DFT results

r2SCAN run on Na₃Be₂ZnP₃ (P6̄2m) finished: volume of the unit cell (9 atoms) = 165.0 Å³